Calculated properties

V2Se (vanadium selenide) [P4/nmm, #129]
functional: r2SCAN+rVV10
crystallographic density Dx: 6.30 g cm⁻³
energy above the lowest-energy combination of other phases: 172 meV per atom
atomization energy per atom: 4.73 eV/atom
DOS at EF: 0.51 per eV per atom

MgZn2S3 (magnesium zinc sulfide) [Cmc21, #36]
functional: r2SCAN+rVV10
crystallographic density Dx: 3.41 g cm⁻³
energy above the lowest-energy combination of other phases: 27 meV per atom
atomization energy per atom: 3.58 eV/atom

Cs5BaMg6Mn6Bi12 [Pmmm, #47]
functional: r2SCAN meta-GGA
crystallographic density Dx: 6.12 g cm⁻³
energy above the lowest-energy combination of other phases: 18 meV per atom
atomization energy per atom: 2.51 eV/atom
DOS at EF: 0.25 per eV per atom

Sr2PdO3 (strontium palladium oxide) [Pmma, #51], no spin
functional: r2SCAN meta-GGA
crystallographic density Dx: 6.05 g cm⁻³
atomization energy per atom: 4.99 eV/atom
experimental value: Sr2PdO3 (Immm): density = 6.06 g/cm³ (X-ray density, X-ray powder diffraction)

NiGeRuO5 [Cc]
functional: r2SCAN+U
crystallographic density Dx: 6.37 g cm⁻³
energy above the lowest-energy combination of other phases: 112 meV per atom

K2Ag2GeSe4 [Fddd]
functional: r2SCAN+rVV10
crystallographic density Dx: 4.63 g cm⁻³
energy above the lowest-energy combination of other phases: -12 meV per atom
atomization energy per atom: 3.28 eV/atom
experimental value: K2Ag2GeSe4 (orthorhombic): density = 4.56 g/cm³ (X-ray density)

Li5SbTe [I41md, #109]
functional: r2SCAN+rVV10
crystallographic density Dx: 3.41 g cm⁻³
energy above the lowest-energy combination of other phases: 22 meV per atom
atomization energy per atom: 2.81 eV/atom

BaCaHg2Ge2 [P-6m2], 2 + 2 superlattice
functional: r2SCAN meta-GGA
crystallographic density Dx: 7.390 g cm⁻³
mean nearest-neighbour distance: 2.900 Å
unit-cell parameter a: 4.626 Å
lattice parameter c: 17.55 Å
average distance from Ba to its 12 nearest neighbors: 3.606 Å
average distance from Ca to its 12 nearest neighbors: 3.319 Å

Ag2MgSiTe4 [I-42m]
functional: r2SCAN+rVV10
crystallographic density Dx: 5.24 g cm⁻³
energy above the lowest-energy combination of other phases: 29 meV per atom
atomization energy per atom: 3.15 eV/atom

Pt3P4 (platinum phosphide) [P1, #1]
functional: r2SCAN+rVV10
crystallographic density Dx: 10.70 g cm⁻³
energy above the lowest-energy combination of other phases: 69 meV per atom
atomization energy per atom: 5.29 eV/atom
DOS at EF: 0.12 per eV per atom

Fe6Co3Sn7Ge2 (iron cobalt tin germanide) [P6/mmm, #191]
functional: DFT (PBEsol)
crystallographic density Dx: 8.58 g cm⁻³
DOS at EF: 0.73 per eV per atom

Co4Ge (cobalt germanide) [R-3m, #166]
functional: r2SCAN meta-GGA
crystallographic density Dx: 9.05 g cm⁻³
atomization energy per atom: 4.53 eV/atom
DOS at EF: 0.78 per eV per atom